DFT results

With DFT-r2SCAN, we obtain for KZr2F8 (C2/m) a log-log slope of magnetic moment versus volume of 0.07 and a B of 83.3 GPa.